Calculated properties

ordered LaTe₀.₂₅S₀.₇₅ (space group P6₃/mmc) by r²SCAN+rVV10 => luminous transmittance of a 10 nm thick film 78 %, width of the hyperbolic frequency range 0.00 eV, mean imaginary part of the interband dielectric function from 800 to 2500 nm 28
Cl5 Li2 Pd1 (space group Cmcm) by r²SCAN+rVV10 => luminous transmittance of a 10 nm thick film 69 %, width of the hyperbolic frequency range 1.85 eV, mean imaginary part of the interband dielectric function from 800 to 2500 nm 0.53